crystal & space group & case & functional & remark & result \\
\hline
intermetallic Zr$_{2}$Co$_{3}$Pt & R-3m & - & r²SCAN & - & distance to the convex hull 83 meV atom⁻¹; energy of cohesion 5.67 eV/atom; density of states at the Fermi level 0.80 per eV per atom; bare electronic specific heat coefficient γ 11.34 mJ/(mol K²); density 10.18 g/cc; ΔH$_{f}$ (incl. SOC) -0.464 eV/atom \\
intermetallic Co$_{4}$AgCu & Amm2 & - & PBEsol+DMFT & - & electronic heat capacity coefficient 198.54 mJ/(mol K²) \\
BaBiSbSe$_{2}$ & P2$_{1}$/m & - & PET-MAD, harmonic, on a structure that the potential relaxed and DFT didn't & - & upper-to-lower edge frequency ratio of the lowest phonon band gap (machine-learning potential, 1 if no gap) 1; vibrational zero-point energy calculated with a machine learning force field 17.9 meV atom⁻¹; vibrational entropy at 298 K from a machine-learning potential 236.0 J/(mol K) \\
intermetallic PtBi$_{3}$ & Im-3 & - & r2SCAN+rVV10 & - & distance to the convex hull 56 meV atom⁻¹; energy of cohesion 3.59 eV/atom; density of states at the Fermi level 0.54 per eV per atom; bare electronic specific heat coefficient γ 5.08 mJ/(mol K²); density 11.41 g/cc; ΔH$_{f}$ (incl. SOC) -0.071 eV/atom \\
Ni$_{19}$Ge$_{12}$ (nickel germanide) & C2 & - & r²SCAN & - & constant-volume heat capacity (Cv, 50 K) 192 J/(mol K); constant-volume heat capacity (Cv, 100 K) 462 J/(mol K); constant-volume heat capacity (Cv, 200 K) 663 J/(mol K); constant-volume heat capacity (Cv, 298 K) 719 J/(mol K); constant-volume heat capacity (Cv, 600 K) 760 J/(mol K); constant-volume heat capacity (Cv, 1000 K) 769 J/(mol K) \\
Pd$_{4}$CuGaP (palladium copper gallium phosphide) & P4/mmm & - & r²SCAN & - & distance to the convex hull 23 meV atom⁻¹; energy of cohesion 4.27 eV/atom; density of states at the Fermi level 0.35 per eV per atom; bare electronic specific heat coefficient γ 5.74 mJ/(mol K²); density 9.74 g/cc \\
Ba$_{2}$Au$_{3}$ZnGe$_{4}$ (barium gold zinc germanide) & P-4m2 & - & r²SCAN & - & distance to the convex hull 20 meV atom⁻¹; energy of cohesion 3.65 eV/atom; density of states at the Fermi level 0.38 per eV per atom; bare electronic specific heat coefficient γ 8.9 mJ/(mol K²); density 9.02 g/cc; ΔH$_{f}$ (incl. SOC) -0.528 eV/atom \\
La$_{2}$Re$_{3}$B$_{7}$ (lanthanum rhenium boride) & Pcca & - & r²SCAN & - & distance to the convex hull 0.0 meV atom⁻¹; energy of cohesion 6.68 eV/atom; density of states at the Fermi level 0.24 per eV per atom; bare electronic specific heat coefficient γ 6.7 mJ/(mol K²); density 9.97 g/cc; ΔH$_{f}$ (incl. SOC) -0.510 eV/atom \\
intermetallic Ba$_{3}$AgAu & Pnma & - & r²SCAN & - & distance to the convex hull 32 meV atom⁻¹; energy of cohesion 2.89 eV/atom; density of states at the Fermi level 0.76 per eV per atom; bare electronic specific heat coefficient γ 8.95 mJ/(mol K²); density 5.85 g/cc; ΔH$_{f}$ (incl. SOC) -0.410 eV/atom \\
intermetallic Ta$_{2}$VFe$_{2}$Co & C2/m & - & PBEsol+DMFT & - & electronic heat capacity coefficient 31.614 mJ/(mol K²) \\
YZrCu3 & Cmcm & - & r²SCAN & - & distance to the convex hull 33 meV atom⁻¹; energy of cohesion 4.48 eV/atom; density of states at the Fermi level 0.70 per eV per atom; bare electronic specific heat coefficient γ 8.30 mJ/(mol K²); density 6.91 g/cc \\
Ag$_{5}$Cr$_{2}$Cl$_{12}$ (silver chromium chloride) & C2/m & - & r2SCAN+U & - & distance to the convex hull 35 meV atom⁻¹; density of states at the Fermi level 0.08 per eV per atom; bare electronic specific heat coefficient γ 3.8 mJ/(mol K²); density 4.02 g/cc \\
K2Cu2GeS4 & P2/c & - & r²SCAN & - & constant-volume heat capacity (Cv, 50 K) 80.1 J/(mol K); constant-volume heat capacity (Cv, 100 K) 143.1 J/(mol K); constant-volume heat capacity (Cv, 200 K) 193.5 J/(mol K); constant-volume heat capacity (Cv, 298 K) 208.8 J/(mol K); constant-volume heat capacity (Cv, 600 K) 220.5 J/(mol K); constant-volume heat capacity (Cv, 1000 K) 223.2 J/(mol K) \\
Ti$_{2}$VC$_{2}$N & C2/m & - & PBEsol+DMFT & - & electronic heat capacity coefficient 6.720 mJ/(mol K²) \\
intermetallic V$_{6}$Mo$_{5}$Sn & Immm & - & r²SCAN & - & distance to the convex hull 26 meV atom⁻¹; energy of cohesion 5.07 eV/atom; density of states at the Fermi level 0.70 per eV per atom; bare electronic specific heat coefficient γ 19.8 mJ/(mol K²); density 8.50 g/cc; ΔH$_{f}$ (incl. SOC) -0.117 eV/atom \\
Ba6RhSb2 & P-62m & - & r2SCAN+rVV10 & - & distance to the convex hull 77 meV atom⁻¹; energy of cohesion 3.52 eV/atom; density of states at the Fermi level 0.80 per eV per atom; bare electronic specific heat coefficient γ 16.92 mJ/(mol K²); density 5.63 g/cc; ΔH$_{f}$ (incl. SOC) -0.767 eV/atom \\
Tl2Sb2O(PO4)2 & P-1 & element: Tl & r2SCAN, harmonic & - & ω$_{upper}$/ω$_{lower}$ of the lowest phonon gap (r2SCAN, 1 if none) 1.05; E$_{ZPE}$ (r2SCAN) 72.6 meV atom⁻¹; entropy of lattice vibrations at 298 K at the r2SCAN level 399 J/(mol K); Tl phonon band center from r2SCAN 47 1/cm; ⟨F⟩_Tl (r²SCAN) 39 N/m \\
Ba3Te2Se & P-3m1 & - & r2SCAN+rVV10 & - & constant-volume heat capacity (Cv, 50 K) 91.2 J/(mol K); constant-volume heat capacity (Cv, 100 K) 130.8 J/(mol K); constant-volume heat capacity (Cv, 200 K) 144.6 J/(mol K); constant-volume heat capacity (Cv, 298 K) 147.6 J/(mol K); constant-volume heat capacity (Cv, 600 K) 148.8 J/(mol K); constant-volume heat capacity (Cv, 1000 K) 149.4 J/(mol K) \\
TiGeSe & P4/nmm & - & PBEsol+DMFT & - & electronic heat capacity coefficient 1.518 mJ/(mol K²) \\
YZr2N3 & I4/mmm & - & r2SCAN, harmonic & - & ω$_{upper}$/ω$_{lower}$ of the lowest phonon gap (r2SCAN, 1 if none) 1.05; E$_{ZPE}$ (r2SCAN) 59.1 meV atom⁻¹; entropy of lattice vibrations at 298 K at the r2SCAN level 120.0 J/(mol K) \\
CoRu2Ir3 & P21/m & - & r²SCAN & - & distance to the convex hull 68 meV atom⁻¹; energy of cohesion 6.42 eV/atom; density of states at the Fermi level 0.81 per eV per atom; bare electronic specific heat coefficient γ 11.46 mJ/(mol K²); density 17.21 g/cc; ΔH$_{f}$ (incl. SOC) 0.021 eV/atom \\
ScMg2Cu3 & P4/mmm & - & r²SCAN & - & distance to the convex hull 59 meV atom⁻¹; energy of cohesion 3.31 eV/atom; density of states at the Fermi level 0.43 per eV per atom; bare electronic specific heat coefficient γ 6.12 mJ/(mol K²); density 4.96 g/cc \\
La$_{2}$HfPt$_{3}$Ge$_{4}$ (lanthanum hafnium platinum germanide) & P-4m2 & - & r²SCAN & - & distance to the convex hull 71 meV atom⁻¹; energy of cohesion 5.69 eV/atom; density of states at the Fermi level 0.38 per eV per atom; bare electronic specific heat coefficient γ 9.0 mJ/(mol K²); density 10.93 g/cc; ΔH$_{f}$ (incl. SOC) -1.007 eV/atom \\
solid Ni$_{3}$Ga & - & - & r²SCAN & - & volume change on formation from the elements -12.6 %; heat of formation -107.2 kJ/mol; decomposition energy (compound minus competing phases) -14.8 kJ/mol; elastic modulus (E) 237 GPa; bulk elastic modulus 203 GPa; shear modulus (μ) 91 GPa \\
V$_{3}$Zn$_{2}$N (vanadium zinc nitride) & P4$_{1}$32 & - & r2SCAN+DMFT at 600 K with a fixed double counting & - & magnetic-ion PDOS normalized to the total DOS at the poorer DMFT gap edge (0 when the gap is absent or determined by a wide band) 0.00 %; electronic heat capacity coefficient by DMFT 4.50 mJ/(mol K²) \\
Sc2Ta2C3 & C2/m & - & r²SCAN & - & distance to the convex hull 42 meV atom⁻¹; energy of cohesion 7.42 eV/atom; density of states at the Fermi level 0.39 per eV per atom; bare electronic specific heat coefficient γ 6.37 mJ/(mol K²); density 8.55 g/cc; ΔH$_{f}$ (incl. SOC) -0.730 eV/atom \\
LiErGe & P-62m & - & r²SCAN & - & constant-volume heat capacity (Cv, 50 K) 21.3 J/(mol K); constant-volume heat capacity (Cv, 100 K) 42.0 J/(mol K); constant-volume heat capacity (Cv, 200 K) 60.9 J/(mol K); constant-volume heat capacity (Cv, 298 K) 67.5 J/(mol K); constant-volume heat capacity (Cv, 600 K) 72.9 J/(mol K); constant-volume heat capacity (Cv, 1000 K) 74.1 J/(mol K) \\
Ti$_{2}$FePdSb$_{2}$ (titanium iron palladium antimonide) & I-42d & - & r²SCAN & - & constant-volume heat capacity (Cv, 50 K) 31.2 J/(mol K); constant-volume heat capacity (Cv, 100 K) 84.6 J/(mol K); constant-volume heat capacity (Cv, 200 K) 127.2 J/(mol K); constant-volume heat capacity (Cv, 298 K) 138.6 J/(mol K); constant-volume heat capacity (Cv, 600 K) 147.0 J/(mol K); constant-volume heat capacity (Cv, 1000 K) 148.8 J/(mol K) \\
cubic pyrochlore Ca$_{2}$Ta$_{2}$O$_{7}$ & - & - & r²SCAN & - & vibrational contribution to the entropy at 50 K 16 J/(mol K); vibrational contribution to the entropy at 100 K 60 J/(mol K); vibrational contribution to the entropy at 200 K 154 J/(mol K); vibrational contribution to the entropy at 298 K 232 J/(mol K); vibrational contribution to the entropy at 600 K 398 J/(mol K); vibrational contribution to the entropy at 1000 K 532 J/(mol K) \\
VSb & Cmcm & - & r2SCAN, harmonic, at constant volume & - & isochoric heat capacity at 298 K from r2SCAN harmonic lattice dynamics 47.0 J/(mol K) \\
Ho$_{6}$CoTe$_{2}$ (holmium cobalt telluride) & P-62m & - & r2SCAN+rVV10 & - & density of states at the Fermi level 0.82 per eV per atom; bare electronic specific heat coefficient γ 17.46 mJ/(mol K²); density 9.47 g/cc; non-4f contribution to the total magnetic moment 2.06 μB per formula unit; ΔH$_{f}$ (incl. SOC) -0.750 eV/atom \\
amorphous Ni59Ti25Nb9Zr7 & - & - & r²SCAN & a learned potential made the glass & density of states at the Fermi level 0.81 per eV per atom; bare band specific-heat coefficient γ$_{b}$ 2.3 ×10⁻⁴ k_B/K per atom \\